{"formula": "Hg4Se3Te", "sg": "Amm2, #38", "xc": "PBEsol", "unit cell volume [Å³]": 483.6, "number of atoms in the cell": 16}
{"formula": "CoAuAl", "sg": "F-43m", "xc": "PBEsol", "remark": "not the ground state", "volume of the unit cell [Å³]": 199.4, "number of atoms in the cell": 12}
{"formula": "CdGeP2", "sg": "P-4m2, #115", "xc": "SevenNet-l3i5 (machine-learned potential)", "unit cell volume (Z = 1) [Å³]": 92.52, "volume per atom [Å³]": 23.13}
{"formula": "Hf2InC MAX phase", "sg": "P63/mmc", "xc": "vdW-DF-cx", "cell volume [Å³]": 138.4, "number of atoms in the cell": 8, "volume per atom [Å³]": 17.29}
{"formula": "BaCa2N4SrZn2", "sg": "Amm2, #38", "xc": "LDA", "conventional cell volume (20 atoms) [Å³]": 350.0}
{"formula": "AlAs3Ga3N", "sg": "Cm, #8", "xc": "AM05", "cell volume V [Å³]": 316.0, "number of atoms in the cell": 16, "volume per atom [Å³]": 19.75}
{"formula": "AlCuTi2", "sg": "P21/m, #11", "xc": "EAM (force field)", "remark": "doubtful: it relaxed to a cell whose proportions differ from the given one's by over 8%", "unit cell volume [Å³]": 128.2, "number of atoms in the cell": 8}
{"formula": "Cu5PtZn6", "sg": "Immm, #71", "xc": "PBEsol", "unit-cell volume (Z = 2) [Å³]": 303.6}
{"formula": "BiO12P3Pb3", "sg": "Cc, #9", "xc": "vdW-DF2", "unit-cell volume [Å³]": 1221, "number of formula units Z": 4, "volume per atom [Å³]": 16.07}
{"formula": "F6PdRh", "sg": "R-3, #148", "xc": "r2SCAN", "unit cell volume (hexagonal axes, 24 atoms) [Å³]": 293.5}
{"formula": "AgNbO4Pd", "sg": "Pca21, #29", "xc": "r2SCAN", "volume of the unit cell (Z = 8) [Å³]": 697.2, "volume per atom [Å³]": 12.45}
{"formula": "CaLaPTe", "sg": "R3m", "xc": "SevenNet-0 (machine-learned potential)", "unit-cell volume (hexagonal axes) [Å³]": 361.4, "number of formula units Z": 3}
{"formula": "PdPtS2", "sg": "Pmna, #53", "xc": "r2SCAN", "volume of the conventional unit cell (Z = 2) [Å³]": 150.1}
{"formula": "Ga2MgTe4", "sg": "P-3m1, #164", "xc": "r²SCAN+rVV10", "volume of the conventional unit cell [Å³]": 214.9, "number of formula units Z": 1}
{"formula": "AgSe8Ti6", "sg": "R-3, #148", "xc": "r2SCAN", "cell volume V (hexagonal axes) [Å³]": 990.5, "number of formula units Z": 3}
{"formula": "As2Cu3KNa2", "sg": "R-3m, #166", "xc": "r2SCAN", "unit cell volume (hexagonal axes, Z = 3) [Å³]": 494.6, "volume per atom [Å³]": 20.61}
{"formula": "ScHfIrPd", "sg": "F-43m", "xc": "PBEsol", "unit-cell volume [Å³]": 273.3, "number of formula units Z": 4}
{"formula": "NpPt2Si2", "sg": "I4/mmm", "xc": "r2SCAN", "volume of the conventional unit cell (10 atoms) [Å³]": 174.4}
{"formula": "F2NbO2Tl", "sg": "Pc, #7", "xc": "r2SCAN", "volume of the conventional unit cell [Å³]": 376.6, "number of atoms in the cell": 24, "volume per atom [Å³]": 15.69}
{"formula": "C12H14CdN4O7S", "sg": "Cc, #9", "xc": "r²SCAN+rVV10", "unit-cell volume [Å³]": 1613, "number of atoms in the cell": 156, "volume per atom [Å³]": 10.34}
{"formula": "HfN3Ti2", "sg": "I4/mmm, #139", "xc": "PBE", "cell volume [Å³]": 124.9, "number of formula units Z": 2}
{"formula": "Ca8Cr7NbO32", "sg": "I222, #23", "xc": "r²SCAN+U", "conventional cell volume [Å³]": 1332, "number of atoms in the cell": 96, "volume per atom [Å³]": 13.87}
{"formula": "Hf2S5Se3Sn2", "sg": "Cm, #8", "xc": "MACE-MPA-0+D3(BJ) (machine-learned potential)", "cell volume V [Å³]": 553.3, "number of formula units Z": 2}
{"formula": "cuprostibite (Cu2Sb)", "xc": "rev-vdW-DF2", "volume of the unit cell [Å³]": 98.58, "number of atoms in the cell": 6}